Simulation summary

formula & space group & theory & result \\
\hline
Sc8C3OS4 & R-3m & r²SCAN & plasma frequency ω$_{p}$ 3.80 eV; rms electron group velocity at E$_{F}$ 5.95 ×10⁵ m/s; ρ$_{0λ}$ product 20.7 ×10⁻¹⁶ Ω m²; minimum plasma frequency 3.54 eV; largest intraband plasma frequency 3.92 eV; best-axis ρλ 19.9 ×10⁻¹⁶ Ω m² \\
PtLa$_{3}$N & Pnma, No. 62 & r²SCAN & plasma frequency ω$_{p}$ 2.32 eV; rms electron group velocity at E$_{F}$ 2.42 ×10⁵ m/s; ρ$_{0λ}$ product 23.8 ×10⁻¹⁶ Ω m²; minimum plasma frequency 2.06 eV; largest intraband plasma frequency 2.54 eV; best-axis ρλ 20.4 ×10⁻¹⁶ Ω m² \\
Ti$_{2}$Sb & I4/mmm, No. 139 & r²SCAN & plasma frequency ω$_{p}$ 2.01 eV; rms electron group velocity at E$_{F}$ 1.96 ×10⁵ m/s; ρ$_{0λ}$ product 26.9 ×10⁻¹⁶ Ω m²; minimum plasma frequency 1.47 eV; largest intraband plasma frequency 2.23 eV; best-axis ρλ 22.7 ×10⁻¹⁶ Ω m² \\
SrCa2Zn2In2 & R-3m & r²SCAN & plasma frequency ω$_{p}$ 2.57 eV; rms electron group velocity at E$_{F}$ 4.62 ×10⁵ m/s; ρ$_{0λ}$ product 36.3 ×10⁻¹⁶ Ω m²; minimum plasma frequency 2.20 eV; largest intraband plasma frequency 2.74 eV; best-axis ρλ 31.7 ×10⁻¹⁶ Ω m² \\
InAuCuY & F$\bar{4}$3m, No. 216 & r²SCAN & plasma frequency ω$_{p}$ 5.39 eV; rms electron group velocity at E$_{F}$ 7.93 ×10⁵ m/s; ρ$_{0λ}$ product 14.0 ×10⁻¹⁶ Ω m² \\
Y2MnNi3Ga4 & #115 & r²SCAN & plasma frequency ω$_{p}$ 3.06 eV; rms electron group velocity at E$_{F}$ 3.16 ×10⁵ m/s; ρ$_{0λ}$ product 17.6 ×10⁻¹⁶ Ω m²; minimum plasma frequency 1.69 eV; largest intraband plasma frequency 3.56 eV; best-axis ρλ 13.1 ×10⁻¹⁶ Ω m² \\
Ta$_{3}$SiN & Cmcm, No. 63 & r²SCAN & plasma frequency ω$_{p}$ 3.83 eV; rms electron group velocity at E$_{F}$ 4.95 ×10⁵ m/s; ρ$_{0λ}$ product 17.8 ×10⁻¹⁶ Ω m²; minimum plasma frequency 2.56 eV; largest intraband plasma frequency 5.14 eV; best-axis ρλ 10.8 ×10⁻¹⁶ Ω m² \\
Sn$_{2}$Ni$_{2}$Sb & P2$_{1}$/m, No. 11 & r²SCAN & plasma frequency ω$_{p}$ 4.48 eV; rms electron group velocity at E$_{F}$ 5.91 ×10⁵ m/s; ρ$_{0λ}$ product 15.5 ×10⁻¹⁶ Ω m²; minimum plasma frequency 3.72 eV; largest intraband plasma frequency 5.34 eV; best-axis ρλ 11.4 ×10⁻¹⁶ Ω m² \\
AlIrSr & P4/nmm, No. 129 & r²SCAN & plasma frequency ω$_{p}$ 3.38 eV; rms electron group velocity at E$_{F}$ 5.31 ×10⁵ m/s; ρ$_{0λ}$ product 24.0 ×10⁻¹⁶ Ω m²; minimum plasma frequency 1.90 eV; largest intraband plasma frequency 3.92 eV; best-axis ρλ 18.2 ×10⁻¹⁶ Ω m² \\
Mn5Ga2Al & I4/mmm & r²SCAN & plasma frequency ω$_{p}$ 2.66 eV; rms electron group velocity at E$_{F}$ 2.76 ×10⁵ m/s; ρ$_{0λ}$ product 21.7 ×10⁻¹⁶ Ω m²; minimum plasma frequency 2.30 eV; largest intraband plasma frequency 3.27 eV; best-axis ρλ 17.6 ×10⁻¹⁶ Ω m² \\
InRh$_{3}$V$_{2}$ & P4/mmm, No. 123 & r²SCAN & plasma frequency ω$_{p}$ 3.84 eV; rms electron group velocity at E$_{F}$ 3.74 ×10⁵ m/s; ρ$_{0λ}$ product 13.3 ×10⁻¹⁶ Ω m²; minimum plasma frequency 2.98 eV; largest intraband plasma frequency 4.20 eV; best-axis ρλ 11.5 ×10⁻¹⁶ Ω m² \\
AlCo$_{2}$Zr$_{2}$ & P4/mbm, No. 127 & r²SCAN & plasma frequency ω$_{p}$ 2.71 eV; rms electron group velocity at E$_{F}$ 2.32 ×10⁵ m/s; ρ$_{0λ}$ product 17.6 ×10⁻¹⁶ Ω m²; minimum plasma frequency 2.45 eV; largest intraband plasma frequency 3.16 eV; best-axis ρλ 14.9 ×10⁻¹⁶ Ω m² \\